Calculated properties

Crystal, Symmetry, Functional, Result
AlNbO4, P-1, DFT (PBEsol), volume of the unit cell (Z = 4) 289.6 Å³
PuB12, "Fm-3m, #225", r2SCAN meta-GGA, volume of the conventional unit cell 416.5 Å³; number of atoms in the cell 52; volume per atom 8.009 Å³
HgZnS2, "P3m1, #156", PBE+U, volume of the unit cell 93.84 Å³; number of formula units Z 1
Nb2CrMo3, R-3m, PET-OMat-S (machine-learned potential), cell volume V (hexagonal axes) 296.3 Å³; number of atoms in the cell 18
Mn5As3, "P63/mcm, #193", r2SCAN meta-GGA, cell volume V 262.7 Å³; number of formula units Z 2
GeSe2, "C222, #21", r²SCAN+D3(BJ), volume of the conventional unit cell 156.4 Å³; number of formula units Z 2
rock-salt BaSe, "Fm-3m, #225", DFT (PBEsol), unit-cell volume (8 atoms) 284.7 Å³
Mo4S3TeSe4, "Pm, #6", DFT-LDA, volume of the unit cell 233.7 Å³; number of formula units Z 1; volume per atom 19.48 Å³
Cu3SbTe2Br2, Pmma, HSE06+D3, volume of the unit cell (Z = 2) 401.4 Å³
HoN, "Fm-3m, #225", HSEsol, volume of the unit cell (8 atoms) 111.5 Å³
MgScZn3, "Cmcm, #63", r²SCAN+rVV10, cell volume (20 atoms) 343.0 Å³
CaFe3Ti4O12, Im-3, r²SCAN+U, unit-cell volume (Z = 2) 418.4 Å³
CrTiO5, P4/n, r2SCAN meta-GGA, unit cell volume 170.9 Å³; number of formula units Z 2
SnSi5, "Amm2, #38", r2SCAN meta-GGA, volume of the unit cell (24 atoms) 534.2 Å³
wurtzite LiI, -, r²SCAN+rVV10, unit cell volume (Z = 2) 128.4 Å³; volume per atom 32.10 Å³
Rb2TeSe4, "C2/m, #12", SevenNet-0 (machine-learned potential), conventional cell volume 490.5 Å³; number of formula units Z 2